Ge3TiO8 in #12
functional: SevenNet-l3i5+D3(BJ) (machine-learned potential)
unit cell volume (Z = 2): 235.7 Å³

Sr3Ni2Sn4 in C2/m
functional: DFT-r2SCAN
unit cell volume (Z = 2): 476.5 Å³
volume per atom: 26.47 Å³

SrPbZr2O6 in I-42m
functional: DFT-r2SCAN
cell volume (Z = 2): 280.6 Å³

HfTi2V2N5 in #71
functional: PET-MAD-S 1.6 (machine-learned potential)
unit-cell volume: 193.0 Å³
number of atoms in the cell: 20
volume per atom: 9.652 Å³

iron trialuminide (FeAl3) in #136
functional: DFT-r2SCAN
cell volume V (16 atoms): 243.8 Å³

In2GaBAs4 in #25
functional: PET-OMAD-S (machine-learned potential)
unit cell volume: 181.4 Å³
number of formula units Z: 1
volume per atom: 22.68 Å³

Li2BaSe2 in #164
functional: DFT-r2SCAN
volume of the unit cell (5 atoms): 127.9 Å³

HfThI8 in I-4m2
functional: PET-MAD-S 1.6 (machine-learned potential)
unit cell volume (20 atoms): 776.9 Å³

scandium orthoaluminate (ScAlO3) in #161
functional: DFT-PBEsol
cell volume V (hexagonal axes, Z = 6): 292.6 Å³
volume per atom: 9.752 Å³

disodium hexachlorostannate (Na2SnCl6) in #162
functional: r2SCAN+rVV10
cell volume V (9 atoms): 220.3 Å³

Cu2CdGeTe4 in P1
functional: DFT-r2SCAN
unit cell volume (16 atoms): 463.6 Å³

Zr5Se4 in #87
functional: MACE-MPA-0 (machine-learned potential)
cell volume V: 402.3 Å³
number of formula units Z: 2

Fe3CoAl4 in #123
functional: DFT-r2SCAN
unit cell volume: 98.00 Å³
number of atoms in the cell: 8

lead hafnium oxide (PbHfO3) in #167
functional: DFT-r2SCAN
unit-cell volume (hexagonal axes, 30 atoms): 414.1 Å³

NaLi2AgI4 in #121
functional: mBEEF
unit cell volume (Z = 2): 576.2 Å³
volume per atom: 36.02 Å³

TiPt5Si in #123
functional: DFT-r2SCAN
unit-cell volume: 107.3 Å³
number of formula units Z: 1

La3P2O in #71
functional: DFT-r2SCAN
unit-cell volume: 289.4 Å³
number of atoms in the cell: 12

Zn6S5Se in #156
functional: PET-MAD-S 1.6+D3(BJ) (machine-learned potential)
volume of the conventional unit cell (Z = 1): 237.2 Å³

V3Cu in #65
functional: DFT-r2SCAN
unit cell volume: 102.1 Å³
number of formula units Z: 2

Ba2CaB2Se4O2 in #2
functional: SevenNet-0+D3(BJ) (machine-learned potential)
volume of the conventional unit cell: 249.4 Å³
number of formula units Z: 1

Sr5IrSnN2 in P4/mmm
functional: r2SCAN+rVV10
unit cell volume: 248.3 Å³
number of atoms in the cell: 9

C16H8N2 in #2
functional: r2SCAN+D3(BJ)
volume of the conventional unit cell: 262.5 Å³
number of formula units Z: 1

arsenous iodide (AsI3) in #148
functional: r2SCAN+D3(BJ)
unit cell volume (hexagonal axes, 24 atoms): 925.7 Å³

ordered YTa0.5Nb0.5O4 in #2
functional: DFT-PBEsol
unit cell volume: 155.6 Å³
number of atoms in the cell: 12